* Eu2Mg4AgAu (space group Amm2, no. 38): PBEsol+U (remark: doubtful: it includes the strain energy of another functional's geometry) mixing energy relative to EuMg2Au and EuMg2Ag in the Cmcm structure 1.107 meV/atom